DFT results

Calculations on RbCl2 (I4/mmm) with hybrid DFT (HSE06) yield a volume of 38.7 Å³ per atom.